MgFe₂NiC (space group P4/mmm); r2SCAN; volume of the conventional unit cell (Z = 1) 57.40 Å³
Mn₄Sb₃As (space group P-6m2); PBE; cell volume (8 atoms) 154.6 Å³; volume per atom 19.33 Å³
Cd2Hg2ZnSe5 (space group R3m); PBEsol; volume of the conventional unit cell (hexagonal axes) 816.6 Å³; number of atoms in the cell 30; volume per atom 27.22 Å³
C₂INO (space group P-1); LDA; unit cell volume 188.3 Å³; number of formula units Z 2
Cs₂PdSb₂ (space group Cmcm); r2SCAN; unit cell volume 800.2 Å³; number of formula units Z 4; volume per atom 40.01 Å³
LaCuAlGa₂ (space group Fmm2); HSE06; unit-cell volume (20 atoms) 388.1 Å³; volume per atom 19.40 Å³
B20 CrSi; PBEsol; unit-cell volume 94.07 Å³; number of formula units Z 4
PbZrCl₆ (space group Pmma); LDA; volume of the unit cell (Z = 2) 400.4 Å³; volume per atom 25.03 Å³
Sc₄AsSbPBi (space group P2/m); r2SCAN; cell volume 184.4 Å³; number of formula units Z 1
BeAg₂I₄ (space group I-42m); r2SCAN; unit cell volume 495.5 Å³; number of formula units Z 2
Ba₃S (space group Cmme); PBEsol; volume of the unit cell 674.0 Å³; number of atoms in the cell 16; volume per atom 42.13 Å³
RbMgPdF6 (space group Imma); r2SCAN; unit-cell volume (36 atoms) 564.5 Å³